NiAu4S3 (C2) was studied in r²SCAN+rVV10, where its largest atomic moment equals 1.22 μB, its magnetisation equals 0.00 T, its size of the spin polarisation at Fermi level equals 0.00 % and its lead of parallel spins over the best other order equals -101 meV per magnetic atom.

Within DFT-r2SCAN, GdAu3O6 (P6_3/mmc) (remark: the magnetic order is undecided) is found to have a largest atomic moment of 6.87 μB, a magnetisation of 0.52 T and a lead of parallel spins over the best other order of 0.0 meV per magnetic atom.

Mg4VO5 (I4/m) was studied in r²SCAN+U+rVV10, where its largest atomic moment equals 2.19 μB, its magnetisation equals 0.00 T and its lead of parallel spins over the best other order equals -42 meV per magnetic atom.

Within DFT-r2SCAN, 6H-strontium manganese trioxide is found to have a largest atomic moment of 2.39 μB, a magnetisation of 0.00 T and a lead of parallel spins over the best other order of -97 meV per magnetic atom. Experimentally, SrMnO3 (cubic perovskite, Pm-3m) has an ordered moment of 2.6 μB (for Mn).